formula & space group & functional & result \\
\hline
monoclinic B$_2$S$_3$ & P2$_1$/c & vdW-DF2 & unit cell volume 856.0 Å³; number of formula units Z 8 \\
TaMoSe4 & Pm & rVV10 & volume of the unit cell 131.6 Å³; number of formula units Z 1 \\
SiNH$_7$ & R3m & r2SCAN+rVV10 & unit cell volume (hexagonal axes) 273.2 Å³; number of atoms in the cell 27; volume per atom 10.12 Å³ \\
NiScV2O8 & P-1 & r2SCAN+U & unit cell volume (Z = 1) 144.6 Å³ \\
ZnSe & P4$_2$/mnm & PET-OMAD-S (machine-learned potential) & unit cell volume 188.3 Å³; number of atoms in the cell 8; volume per atom 23.54 Å³ \\
C15 Cr$_2$Nb & Fd$\bar{3}$m & PBEsol & unit cell volume 324.5 Å³; number of atoms in the cell 24 \\
HgLi$_2$SiS$_2$Se$_2$ & Ama2 & r2SCAN & volume of the unit cell (Z = 4) 725.7 Å³ \\
Al$_2$MnV & P4/mmm & PBEsol & volume of the unit cell (4 atoms) 53.43 Å³ \\